Calculated properties

At the DFT-r2SCAN level, cubic ScMnCoNi in F4̄3m shows a unit cell volume of 221.1 Å³ and a number of formula units Z of 4.
At the r2SCAN+D3(BJ)-ATM level, monoclinic Ba₄YLu₃O₁₀ in C2 shows a unit cell volume (36 atoms) of 643.6 Å³ and a volume per atom of 17.88 Å³.
According to MACE-MPA-0 (machine-learned potential), Pb2Sn2CdS5 in R3m has a unit cell volume (hexagonal axes) of 749.6 Å³ and a number of atoms in the cell of 30.
At the DFT-HSE06 level, tetragonal CaSnSe₂ in I4₁/amd shows a unit cell volume of 431.8 Å³, a number of atoms in the cell of 16 and a volume per atom of 26.99 Å³.
According to DFT-r2SCAN, rhombohedral C₃N in R3̄m has a unit cell volume (hexagonal axes, Z = 6) of 208.6 Å³.
According to PET-OMat-S (machine-learned potential), rhombohedral RhPt₃Sb₈ in R3̄ has a unit cell volume (hexagonal axes, Z = 3) of 831.5 Å³.
At the r2SCAN+D4 level, monoclinic AsOI in P2₁ shows a unit cell volume of 161.6 Å³ and a number of atoms in the cell of 6.
At the DFT-r2SCAN level, GeV2S4 in P-3m1 shows a unit cell volume of 264.7 Å³ and a number of atoms in the cell of 14.